Crystal & Space group & System & Method & Remark & Result \\
\hline
Hg2ZnS3 & Cmc21 & Zn vacancy & r2SCAN with HSE06 band edges & further charges may be stable & zero phonon line (hole capture at charge +1) 0.81 eV; relaxation energy (hole capture at charge +1) 1.09 eV \\
monoclinic GaCa$_5$Cl$_5$ & No. 12 & - & r2SCAN+rVV10 & - & volume 27.7 Å³/atom \\
orthorhombic CrMgCa$_2$N$_4$ & No. 31 & - & DFT (r2SCAN) & - & strongest infrared line 632 cm-1; strongest infrared line's intensity 2365 km/mol; total infrared intensity 8977 km/mol; highest polar longitudinal frequency 936 cm-1 \\
monoclinic Mn$_2$Ag$_3$Br$_8$ & No. 12 & - & r2SCAN+U+rVV10 & - & energy of formation -0.72 eV/atom \\